First-principles data

formula  symmetry  case  method  ΔH_sol(Cr on Hf site) [eV]  ΔH_sol(Cr on Hf site) at saturation [eV]  relaxation volume of Cr on the Hf site [Å3]
FeB-type hafnium monoboride  Pnma  dilute limit of Cr doping  LDA  1.22  1.37  -8.5